Simulation summary

Crystal, Symmetry, Case, Functional, Remark, Imaginary part of the refractive index at 589 nm
tetragonal In₄Al₂Sb₃As₃, P4̄m2, under biaxial strain of -2.4% in the (001) plane, M08-HX, doubtful, 0.000